DFT results

1. Ba4Cu3 (C2/m, no. 12): HSE unit cell volume (Z = 2) 561.2 Å³, volume per atom 40.09 Å³
2. PbCdSSe (Cm): MACE-MPA-0 (machine-learned potential) unit cell volume (16 atoms) 440.0 Å³